{"compound": "melt-quenched amorphous (SnO₂)₀.₅₈₉(SiO₂)₀.₃(Ga₂O₃)₀.₁₁₁", "method": "r²SCAN+rVV10", "remark": "a learned potential made the glass", "material density [g/cm^3]": 5.12}
{"compound": "PtTiS₄", "space_group": "P3̄m1", "method": "r²SCAN+D3(BJ)", "D_calc [g/cm^3]": 5.366, "mean nearest-neighbour distance [Å]": 2.404, "a-axis length [Å]": 3.480, "cell parameter along the c axis [Å]": 10.96, "average distance from the S site to its 3 nearest neighbors [Å]": 2.404}
{"compound": "cubic Mg₂Ge", "method": "r²SCAN+rVV10", "D_calc [g/cm^3]": 3.14, "E_hull (compound itself excluded from the hull) [meV/atom]": -94, "cohesive energy [eV per atom]": 2.91, "measured": "density = 3.08 g/cm³ (antifluorite)"}
{"compound": "Sn₃In₂Mg", "space_group": "Cmmm", "method": "r²SCAN", "D_calc [g/cm^3]": 6.36}